* Fe3Si(110)/ZnSnAs2(110): r²SCAN+rVV10 with HSE06 band edges (remark: this method failed a lab check: a barrier's change between two metals on one substrate) Φ_Bn -0.13 eV, Φ_Bp 0.77 eV
* calcium nickel palladium oxide CaNiPdO4 (Imma): r²SCAN+U magnetic moment per atom 0.00 μ_B/atom
* Bi3O3S (R-3): DFT-r2SCAN C11 55.6 GPa, C12 7.8 GPa, C13 19.0 GPa, C33 68.1 GPa, C44 33.6 GPa, C14 -4.1 GPa
* ordered Mg0.75Hg0.25Te (P-43m): DFT-r2SCAN rigidity modulus 13 GPa, Young's modulus 36 GPa